| Formula | Symmetry | Theory | Remark | Result |
|---|---|---|---|---|
| KSnBrI2 | P21/m | LDA | - | cell volume 335.2 Å³; number of atoms in the cell 10; volume per atom 33.52 Å³ |
| C13H13ClCuN2O3 | P-1 | r2SCAN+rVV10 | - | cell volume 647.5 Å³; number of atoms in the cell 66; volume per atom 9.810 Å³ |
| BaAlGeH | P3m1 | r2SCAN+rVV10 | - | cell volume 84.92 Å³; number of formula units Z 1 |
| Sr2ScInS5 | Cmc21 | r2SCAN | - | cell volume (36 atoms) 853.6 Å³; volume per atom 23.71 Å³ |
| PO2 | Fm-3m | SCAN | - | cell volume 104.9 Å³; number of atoms in the cell 12 |
| Cu2HgGeS4 | Pc | r2SCAN | - | cell volume 318.9 Å³; number of atoms in the cell 16 |
| UCo2In | Fm-3m | MS0 | doubtful | cell volume (16 atoms) 267.4 Å³ |
| Ca6SnSiNF | F-43m | HSE06 | - | cell volume (40 atoms) 908.2 Å³; volume per atom 22.71 Å³ |
| SnSiF | P-3 | r2SCAN+rVV10 | - | cell volume (18 atoms) 394.2 Å³; volume per atom 21.90 Å³ |
| YbHg3 | P63/mmc | MACE-MPA-0 (machine-learned potential) | - | cell volume (8 atoms) 197.9 Å³ |
| Fe2CoNi | P4/mmm | EAM (force field) | doubtful: it relaxed to a cell whose proportions differ from the given one's by over 8% | cell volume (4 atoms) 45.81 Å³ |
| SrRu2B2 | I4/mmm | r2SCAN | - | cell volume 167.6 Å³; number of atoms in the cell 10 |
| Al2VO4 | Cmmm | r2SCAN+U | - | cell volume 129.2 Å³; number of formula units Z 2; volume per atom 9.230 Å³ |
| Hg2SeTe | Pmn21 | r2SCAN | - | cell volume 260.1 Å³; number of atoms in the cell 8; volume per atom 32.51 Å³ |
| LiRuO3 | P21/m | r2SCAN | - | cell volume (10 atoms) 115.1 Å³ |
| Ni2CoSi | F-43m | HSE06 | - | cell volume (Z = 4) 164.5 Å³ |